DFT results

According to r2SCAN meta-GGA, Cs$_{2}$CrO$_{4}$ (Pnma) has a shear modulus of 12 GPa and a Young's modulus of 31 GPa.

According to r2SCAN meta-GGA, SrYZn$_{2}$ (P4/mmm) has a field gradient Vzz (Zn) of 3.96 ×10²¹ V/m², a field gradient's asymmetry (Zn) of 0.72, a quadrupole coupling size (Zn) of 11.7 MHz and a highest NQR line (Zn) of 3.24 MHz.

According to r2SCAN meta-GGA, MgCd$_{2}$WO$_{6}$ (R3) has a lowest optical phonon at the zone centre (negative if imaginary) of 43.29 cm⁻¹.

At the r2SCAN+rVV10 level, La$_{2}$ZnSb$_{4}$ (P$\bar{4}$m2) shows a states at the Fermi level per eV per atom of its element (La 5d) of 0.19, a states at the Fermi level per eV per atom of its element (La 4f) of 0.096, a states at the Fermi level per eV per atom of its element (Zn 3d) of 0.014, a states at the Fermi level per eV per atom of its element (Sb 5s) of 0.025 and a states at the Fermi level per eV per atom of its element (Sb 5p) of 0.45.

At the r2SCAN meta-GGA level, Rb$_{2}$CuVO$_{4}$ (P2$_{1}$/c) shows an energy of formation of -2.06 eV/atom.

According to r2SCAN meta-GGA, InTi$_{3}$N$_{3}$ (P4/mmm) has a volume of 13.0 Å³/atom.

According to r2SCAN meta-GGA, Cs$_{2}$LiY(BH$_{4}$)$_{6}$ (Fm$\bar{3}$) has an energy of formation of -0.40 eV/atom.

At the HISS+SOC level, a (11$\bar{2}$0)-oriented Hf$_{2}$S surface (P$\bar{3}$m1) (10.3 Å thick layer) (remark: doubtful: it includes the strain energy of another functional's geometry) shows a surface energy of 1.99 J/m2.

At the DFT (PBEsol) level, AgH3NBr (P21/m) shows a static permittivity of 6.5.

At the r2SCAN meta-GGA level, Ca$_{3}$AuZn$_{2}$ (P4/mmm) shows a nearest neighbours (Ca–Au) of 3.12 Å and a nearest neighbours (Ca–Zn) of 3.14 Å.

At the r2SCAN meta-GGA level, Cu5Al3 (Cmmm) shows a shear modulus of 55 GPa and a Young's modulus of 146 GPa.

At the r2SCAN meta-GGA level, SrNi$_{4}$In$_{2}$ (I4/mcm) shows an elastic constant (C11) of 131 GPa, an elastic constant (C12) of 61.2 GPa, an elastic constant (C13) of 61.0 GPa, an elastic constant (C33) of 150 GPa, an elastic constant (C44) of 31.9 GPa and an elastic constant (C66) of 31.8 GPa.

At the r2SCAN+U level, V$_{\mathrm{La}}^{×}$ in Ba$_{2}$LaTi$_{3}$O$_{9}$ (Cmmm) (μ_La at the La-rich limit) shows a unrelaxed formation energy of 6.85 eV.

According to r2SCAN+rVV10, amorphous Si28Sr26Al23Zr23 oxide (remark: a learned potential made the glass) has a harmonic heat capacity (500 K) of 0.665 J/(g K) and a harmonic heat capacity (600 K) of 0.694 J/(g K).

At the r2SCAN meta-GGA level, Lu21In6HfN28 (R-3) (remark: with spin-orbit coupling) shows an energy above competing phases of 51 meV/atom.

At the r2SCAN meta-GGA level, La$_{2}$MnIr$_{3}$Sb$_{4}$ (P$\bar{4}$m2) shows a states at the Fermi level of 0.42 per eV per atom.